[Boltzmann equation in PET-OMat, on a structure that the potential relaxed and DFT didn't] Cs2FeO4 [Pnma], temperature: 300: mean relative phonon linewidth at 300 K (BTE, machine-learning potential) = 30.89 %